Computed values

* CaHf3N4 in Pm-3m: r2SCAN net magnetic moment per formula unit 0.00 μB
* full-Heusler Co2MnGa: r2SCAN net magnetic moment per formula unit 4.38 μB
* KAcS2 in R-3m, #166: r2SCAN net magnetic moment per formula unit 0.00 μB
* B2TeO6 in P21/c: r2SCAN net magnetic moment per formula unit 0.00 μB
* Na2InVF6 in P1, #1: r2SCAN+U net magnetic moment per formula unit 2.0 μB
* CrMoF6 in R-3, #148: r2SCAN+U+rVV10 net magnetic moment per formula unit 0.00 μB
* MgFe6Ga6 in P6/mmm, #191: PBEsol (remark: doubtful; another spin order may be lower) net magnetic moment per formula unit 10.83 μB
* MnCo2NiB4 in Pm: LDA (remark: another spin order may be lower) net magnetic moment per formula unit 0.51 μB
* HfOsAs in P-62m: r2SCAN net magnetic moment per formula unit 0.00 μB
* TiPtFeAl in I-4m2, #119: r2SCAN (remark: another spin order may be lower) net magnetic moment per formula unit 1.01 μB
* VB2O4F in P3_2, #145: PBE+U (remark: another spin order may be lower) net magnetic moment per formula unit 2.0 μB
* Ti2NbWC4 in P6_3/mmc, #194: r2SCAN net magnetic moment per formula unit 0.00 μB
* CrFe4Pd in F-43m, #216: HSE06 net magnetic moment per formula unit 16.33 μB
* SrCu2SiSe4 in Ama2, #40: HSE06 net magnetic moment per formula unit 0.00 μB
* HgMnSSe in R3m: PBE+rVV10L net magnetic moment per formula unit 0.00 μB
* Ca2MnCl6 in R-3, #148: BEEF-vdW (remark: another spin order may be lower) net magnetic moment per formula unit 5.00 μB
* Ag2InGaTe4 in I-4, #82: HSE06 net magnetic moment per formula unit 0.00 μB
* Cs6Ag3Ta2SbTe12 in Fddd, #70: r2SCANh net magnetic moment per formula unit 0.00 μB
* HgCdAsBr in Pmma, #51: vdW-DF3-opt2 net magnetic moment per formula unit 0.00 μB
* Hf3Nb3Sb2 in R32: r2SCAN+rVV10 net magnetic moment per formula unit 0.00 μB
* LiCoF4 in P2_1/c, #14: RPBE (remark: not the ground state) net magnetic moment per formula unit 4.00 μB
* Ba3Gd2P4S16 in Pbcn, #60: rev-vdW-DF2 (remark: in its own antiferromagnetic order) net magnetic moment per formula unit 0.00 μB
* Os3Ge in Pm-3m: LDA net magnetic moment per formula unit 0.00 μB
* CuMnTe2 in Pca2_1, #29: r2SCAN net magnetic moment per formula unit 4.0 μB